DFT results

CoNiSi2Ge2 in R-3m
functional: DFT-PBE
cell volume V (hexagonal axes): 257.6 Å³
number of atoms in the cell: 18
volume per atom: 14.31 Å³